Ca₂AuZn₄Ge₃ (space group P4̄m2, no. 115); DFT (r2SCAN); shear modulus 33.1 GPa; Young's modulus 86.5 GPa; Poisson ratio 0.30; density 6.62 g/cm³; hydrostatic bulk modulus 72.9 GPa; universal anisotropy index 0.23
Ba2ScCl7 (space group P21); r²SCAN+rVV10; shear modulus 10 GPa; Young's modulus 28 GPa
fluoborite (Mg₃(BO₃)F₃); DFT (r2SCAN); shear modulus 67.2 GPa; Young's modulus 169 GPa; Poisson ratio 0.26; density 3.02 g/cm³; hydrostatic bulk modulus 116 GPa; universal anisotropy index 0.37 [expt.: density 2.96 g/cm³ (nocerine)]
strontium peroxide (space group I4/mmm, no. 139); DFT (r2SCAN); shear modulus 48.8 GPa; Young's modulus 123 GPa; Poisson ratio 0.26; density 4.76 g/cm³; hydrostatic bulk modulus 85.0 GPa; universal anisotropy index 0.41 [expt.: density 4.78 g/cm³]
BaAg₂Hg₂O₄ (space group P4/nbm, no. 125); DFT (r2SCAN); shear modulus 20.3 GPa; Young's modulus 54.5 GPa; Poisson ratio 0.34; density 8.24 g/cm³; hydrostatic bulk modulus 56.3 GPa; universal anisotropy index 0.66
Hg2Os2O7 (space group Fd-3m); DFT (r2SCAN); shear modulus 86 GPa; Young's modulus 225 GPa
CaAuZnAl₂ (space group I4mm, no. 107); DFT (r2SCAN); shear modulus 36.1 GPa; Young's modulus 93.8 GPa; Poisson ratio 0.30; density 6.04 g/cm³; hydrostatic bulk modulus 77.0 GPa; universal anisotropy index 0.24
Mn3Al2 (space group R3); DFT (r2SCAN); shear modulus 65 GPa; Young's modulus 154 GPa
CaRuPF (space group P4/nmm, no. 129); DFT (r2SCAN); shear modulus 49.2 GPa; Young's modulus 127 GPa; Poisson ratio 0.29; density 5.02 g/cm³; hydrostatic bulk modulus 93.5 GPa; universal anisotropy index 0.98
zinc-blende CdSe (space group F-43m); r²SCAN+rVV10; shear modulus 14 GPa; Young's modulus 40 GPa [expt.: CdSe (F-43m): Young's modulus 53 GPa (film, on GaSb (211)B substrate, nanoindentation); CdSe (P63mc): shear modulus 15.3 GPa]
La2Zr2O5Se2 (space group I4/mmm); DFT (r2SCAN); shear modulus 50.6 GPa; Young's modulus 132 GPa; Poisson ratio 0.30; density 5.60 g/cm³; hydrostatic bulk modulus 110 GPa; universal anisotropy index 0.87
ordered InSe₀.₇₅S₀.₂₅ (space group Cm, no. 8); r²SCAN+rVV10; shear modulus 16 GPa; Young's modulus 40 GPa
MgPdAu4 (space group C2/m); DFT (r2SCAN); shear modulus 32.9 GPa; Young's modulus 91.5 GPa; Poisson ratio 0.39; density 15.1 g/cm³; hydrostatic bulk modulus 141 GPa; universal anisotropy index 0.99
Ni₅SiB₂ (space group I4/mcm, no. 140); DFT (r2SCAN); shear modulus 54.1 GPa; Young's modulus 151 GPa
Ba₄Sr₂Ca₃ (space group C2/m, no. 12); DFT (r2SCAN); shear modulus 6.1 GPa; Young's modulus 15.4 GPa; Poisson ratio 0.26; density 2.78 g/cm³; hydrostatic bulk modulus 10.4 GPa; universal anisotropy index 5.1
Pd₅TlP (space group P4/mmm, no. 123); DFT (r2SCAN); shear modulus 53.8 GPa; Young's modulus 145 GPa; Poisson ratio 0.35; density 11.5 g/cm³; hydrostatic bulk modulus 160 GPa; universal anisotropy index 0.99
Co₂RuAl₃ (space group P4/mmm, no. 123); DFT (r2SCAN); shear modulus 128 GPa; Young's modulus 312 GPa; Poisson ratio 0.22; density 6.87 g/cm³; hydrostatic bulk modulus 184 GPa; universal anisotropy index 0.13
Sn₃Sb₈ (space group R3̄m, no. 166); r²SCAN+rVV10; shear modulus 27.7 GPa; Young's modulus 68.1 GPa; Poisson ratio 0.23; density 6.77 g/cm³; hydrostatic bulk modulus 40.7 GPa; universal anisotropy index 2.4
Sc₃Zn₇Al₂ (space group R3̄m, no. 166); DFT (r2SCAN); shear modulus 56.2 GPa; Young's modulus 140 GPa; Poisson ratio 0.25; density 5.47 g/cm³; hydrostatic bulk modulus 92.3 GPa; universal anisotropy index 0.01
BiCr₂SbO₈ (space group Cmmm, no. 65); r²SCAN+U; shear modulus 105 GPa; Young's modulus 270 GPa; Poisson ratio 0.28; density 6.91 g/cm³; hydrostatic bulk modulus 204 GPa; universal anisotropy index 1.5
InCrVF6 (space group P312); r²SCAN+U; shear modulus 13.1 GPa; Young's modulus 35.5 GPa; Poisson ratio 0.35; density 3.74 g/cm³; hydrostatic bulk modulus 36.8 GPa; universal anisotropy index 0.87
Ti₂PdCu (space group P4/mmm, no. 123); DFT (r2SCAN); shear modulus 53.9 GPa; Young's modulus 144 GPa; Poisson ratio 0.34; density 7.46 g/cm³; hydrostatic bulk modulus 145 GPa; universal anisotropy index 1.5
SrRhSn₂ (space group Cmcm, no. 63); DFT (r2SCAN); shear modulus 31.8 GPa; Young's modulus 81.3 GPa; Poisson ratio 0.28; density 7.26 g/cm³; hydrostatic bulk modulus 57.7 GPa; universal anisotropy index 0.87
RbBi₂VO₆ (space group Cc, no. 9); r²SCAN+rVV10; shear modulus 24 GPa; Young's modulus 61 GPa
Sc8AsP3Se4 (space group R-3m); DFT (r2SCAN); shear modulus 62.9 GPa; Young's modulus 154 GPa; Poisson ratio 0.22; density 4.41 g/cm³; hydrostatic bulk modulus 91.9 GPa; universal anisotropy index 0.36
orthorhombic zinc silicon nitride (space group Pna2₁, no. 33); DFT (r2SCAN); shear modulus 127 GPa; Young's modulus 318 GPa; Poisson ratio 0.25; density 4.91 g/cm³; hydrostatic bulk modulus 214 GPa; universal anisotropy index 0.15
GdSiPN₄ (space group I4̄, no. 82); DFT (r2SCAN); shear modulus 81 GPa; Young's modulus 205 GPa
ScMgIrZn (space group F-43m); DFT (r2SCAN); shear modulus 45.0 GPa; Young's modulus 120 GPa; Poisson ratio 0.33; density 8.25 g/cm³; hydrostatic bulk modulus 117 GPa; universal anisotropy index 1.8
beta-lithium phosphate; DFT (r2SCAN); shear modulus 45.8 GPa; Young's modulus 115 GPa; Poisson ratio 0.25; density 2.51 g/cm³; hydrostatic bulk modulus 77.2 GPa; universal anisotropy index 0.09 [expt.: density 2.46 g/cm³ (lithiophosphate, measured specific gravity)]
Hf₄PdAg (space group P4/mmm, no. 123); DFT (r2SCAN); shear modulus 50.6 GPa; Young's modulus 134 GPa; Poisson ratio 0.33; density 12.9 g/cm³; hydrostatic bulk modulus 131 GPa; universal anisotropy index 2.2
ordered Sr₁.₅Ca₀.₅Mg (space group P4/mmm, no. 123); DFT (r2SCAN); shear modulus 10.6 GPa; Young's modulus 26.6 GPa; Poisson ratio 0.25; density 2.36 g/cm³; hydrostatic bulk modulus 17.8 GPa; universal anisotropy index 1.9
CoMo₂S₄ (space group C2/c, no. 15); DFT (r2SCAN); shear modulus 63.2 GPa; Young's modulus 157 GPa; Poisson ratio 0.25; density 5.59 g/cm³; hydrostatic bulk modulus 100 GPa; universal anisotropy index 0.64